SiF4 (I-43m) was studied in optB86b-vdW, where its unit-cell volume (10 atoms) equals 156.8 Å³ and its volume per atom equals 15.68 Å³.
B2 TiAl (Pm-3m) was studied in BEEF-vdW, where its unit-cell volume (2 atoms) equals 32.19 Å³ and its volume per atom equals 16.10 Å³.
Within PET-OMat-S (machine-learned potential), Mn2SeTe (P-6m2) is found to have a unit-cell volume of 84.85 Å³ and a number of formula units Z of 1.
Within r2SCAN meta-GGA, Sc5Au6Al (Immm) is found to have a unit-cell volume (24 atoms) of 449.5 Å³.
RaAcTl2 (Fm-3m) was studied in r2SCAN meta-GGA, where its unit-cell volume (Z = 4) equals 614.2 Å³.
BaMg2S3 (Cmcm) was studied in r2SCAN meta-GGA, where its unit-cell volume (Z = 4) equals 630.2 Å³.
InGaSSe (Pmn21) was studied in DFT-LDA, where its unit-cell volume equals 177.1 Å³ and its number of formula units Z equals 2.
Au6PbBi (Pmm2) was studied in HSE06 hybrid DFT, where its unit-cell volume equals 167.6 Å³ and its number of formula units Z equals 1.
Within vdW-DF-cx, Nb2Sb3S4Cl (P-6m2) is found to have a unit-cell volume of 214.8 Å³, a number of atoms in the cell of 10 and a volume per atom of 21.48 Å³.
CaMgSi (F-43m) was studied in PET-OMAD-S (machine-learned potential), where its unit-cell volume (12 atoms) equals 298.8 Å³.
NbRh4Ga3 (P21/m) was studied in r2SCAN meta-GGA, where its unit-cell volume (Z = 2) equals 227.4 Å³.
Within r2SCAN meta-GGA, Fr3Sb (I4/mmm) is found to have a unit-cell volume (Z = 2) of 422.2 Å³.